Calculated properties

- Y₂PdGe₆ in Amm2: DFT (PBEsol) unit cell volume (18 atoms) 350.9 Å³, volume per atom 19.50 Å³
- ordered Ti₀.₅Zr₀.₅C in P4/mmm: PET-OMAD-S (machine-learned potential) volume of the unit cell (4 atoms) 45.65 Å³, volume per atom 11.41 Å³
- iron(II) iodide (FeI₂) in P-3m1: r2SCANh unit cell volume 101.3 Å³, number of formula units Z 1
- Ba2SrS3 in P-3m1: WC volume of the conventional unit cell 181.4 Å³, number of formula units Z 1, volume per atom 30.24 Å³
- tungsten difluoride dioxide (WO₂F₂) in Cmcm: r2SCAN+rVV10 volume of the unit cell 246.9 Å³, number of atoms in the cell 20, volume per atom 12.35 Å³
- BaCa3Se4 in P-3m1: r2SCAN meta-GGA volume of the conventional unit cell (8 atoms) 231.2 Å³
- La2Ir4AuGe3 in P-4m2: r2SCAN meta-GGA unit cell volume (10 atoms) 191.4 Å³
- Sr₂AuCoSi₂ in P-4m2: SevenNet-0 (machine-learned potential) (remark: not the ground state; doubtful: it relaxed to a cell whose proportions differ from the given one's by over 8%) unit cell volume 138.0 Å³, number of atoms in the cell 6
- Pt7Sn in Fm-3m: HSE03 unit cell volume (Z = 4) 503.4 Å³
- OsOI2 in Immm: optB88-vdW unit-cell volume (8 atoms) 204.8 Å³
- Sr₂RuSnO₆ in P4/mmm: DFT (PBEsol) (remark: doubtful) conventional cell volume (10 atoms) 126.1 Å³, volume per atom 12.61 Å³
- Ga₃AlN₃As in P3m1: DFT-LDA unit-cell volume 104.9 Å³, number of formula units Z 1
- RbGaH₄ in F-43m: GAM cell volume 451.9 Å³, number of formula units Z 4
- CdSmPd in P-62m: SevenNet-0 (machine-learned potential) cell volume (Z = 3) 206.8 Å³, volume per atom 22.98 Å³
- Sr3CaS2O2 in Cmmm: AM05 volume of the conventional unit cell 349.6 Å³, number of atoms in the cell 16
- LaAg₂Au₂ in Immm: optB86b-vdW unit-cell volume (Z = 2) 214.4 Å³, volume per atom 21.44 Å³